Calculated properties

1. DyAu2Si2 in I4/mmm: DFT-r2SCAN Si quadrupolar asymmetry parameter ηQ 0.00
2. Cs2LiEuBr6 in Fm-3m: r2SCAN+rVV10 Br quadrupolar asymmetry parameter ηQ 0.22, magnitude of the Br quadrupole coupling constant 74.7 MHz, max. NQR freq. (Br) 37.7 MHz
3. PbHgPaBr6 in P-31c: r2SCAN+rVV10 Pb quadrupolar asymmetry parameter ηQ 0.00, EFG Vzz (Br) -9.18 ×10²¹ V/m², Br quadrupolar asymmetry parameter ηQ 0.76, magnitude of the Br quadrupole coupling constant 68.5 MHz, max. NQR freq. (Br) 37.4 MHz
4. HgMnTeO6 in P312: r2SCAN+U Mn quadrupolar asymmetry parameter ηQ 0.00, EFG Vzz (Te) 4.50 ×10²¹ V/m², Te quadrupolar asymmetry parameter ηQ 0.00